DFT results

Ca2TiWO6 (space group P-1, triclinic) by r²SCAN+U shifted to the HSE06 gap => calculated absorption threshold measured from the band-gap energy 1.09 eV, direct absorption edge (α = 10 μm⁻¹) 1.66 eV, direct absorption coefficient at 589 nm 27 per μm, theoretical maximum power conversion efficiency of a 0.5 μm thick solar cell from direct absorption 1.8 %
C19H12N2O2S (space group P-1, triclinic) by r²SCAN+rVV10 shifted to the HSE06 gap => calculated absorption threshold measured from the band-gap energy 0.01 eV, direct absorption edge (α = 10 μm⁻¹) 2.44 eV, direct absorption coefficient at 589 nm 0.00 per μm, theoretical maximum power conversion efficiency of a 0.5 μm thick solar cell from direct absorption 13.8 %